tetragonal AlBN2 (I-42d, tetragonal) (temperature: 300, grain: 20) was studied in Boltzmann equation in r²SCAN, where its direction-averaged lattice contribution to the thermal conductivity at 300 K from Boltzmann transport theory at the r2SCAN level equals 113.22 W m⁻¹ K⁻¹, its κ_lat along the lowest-conductivity axis (T = 300 K, BTE, r²SCAN) equals 99.39 W m⁻¹ K⁻¹, its ratio of largest to smallest principal lattice thermal conductivity at 300 K from the phonon Boltzmann equation at the r²SCAN level equals 1.21, its mean phonon Γ/ω at 300 K (r2SCAN BTE) equals 0.22 %, its relative coherence contribution to the lattice thermal conductivity at 300 K (BTE, r2SCAN) equals 0.49 % and its mean phonon thermal conductivity κ_ph at 300 K and 20 nm grain size calculated with the r2SCAN functional equals 20.1 W m⁻¹ K⁻¹.
In3Ga2P5 (I-4m2) was studied in PET-OMAD-S (machine-learned potential) (remark: without LO-TO splitting), where its highest optical phonon frequency at Γ equals 349 cm^-1.
orthorhombic ScMg2Zr4 (Cmmm, orthorhombic) was studied in r2SCAN meta-GGA, where its absolute value of the nuclear quadrupole coupling constant of magnesium equals 4.19 MHz and its frequency of the uppermost Mg NQR line equals 1.11 MHz.
Within r²SCAN+rVV10, cubic Ca3AsCl3 (Pm-3m, cubic) (at 300 K) is found to have a cubic anharmonicity of the forces at classical thermal amplitudes as a percentage of the harmonic term of 18, a percent 4-phonon contribution to τ⁻¹ of heat-carrying phonons of 23 and a Wigner coherence term as a percentage of total κ_L of 5.
Within r²SCAN+rVV10, monoclinic CaBi3Se6 (P21/m, monoclinic) is found to have an occupation n_6s per Bi atom of 1.9, a normalized first moment of the occupied Bi 6s projected density of states about E_F of -10.24 eV, an occupation n_6p per Bi atom of 2.3, an occupation n_4p per Se atom of 4.7 and a normalized first moment of the occupied Se 4p projected density of states about E_F of -2.03 eV.
La2YGa (Cmcm) was studied in r2SCAN meta-GGA, where its minimum yttrium–gallium bond distance d_min equals 2.97 angstrom and its minimum lanthanum–gallium bond distance d_min equals 3.17 angstrom.
monoclinic In3Te2S2 (C2/m, monoclinic) was studied in PET-OMat-S (machine-learned potential), where its shear modulus (VRH average) equals 17.83 GPa, its Hill-averaged Young's modulus equals 45.80 GPa, its max. Γ phonon freq. (computed cell) equals 206.2 cm^-1, its ν (Hill average) equals 0.284, its polycrystalline longitudinal sound velocity equals 3.218 km s⁻¹ and its polycrystalline transverse sound velocity equals 1.766 km s⁻¹.
orthorhombic Sr2PbGeO4 (Pmm2, orthorhombic) was studied in r2SCAN meta-GGA (remark: doubtful), where its hole effective mass (harmonic mean over directions) equals 2.680 m₀.
Within r2SCAN meta-GGA, Hf4RuAl (I422) is found to have a min. optical phonon freq. at Γ (imag. as negative) of -28.34 cm^-1.
Within r²SCAN+U, tetragonal SrNi2V2O8 (I41cd, tetragonal) is found to have a computed direct band gap of 3.22 eV.
ZrNb3 (Immm) was studied in r2SCAN meta-GGA, where its stiffness coefficient c44 equals 43.1 GPa, its stiffness coefficient c55 equals 13.7 GPa and its stiffness coefficient c66 equals 30.3 GPa.
mitrofanovite Pt3Te4 was studied in r²SCAN+D4, where its magnetic moment equals 0.00 Bohr magnetons per atom.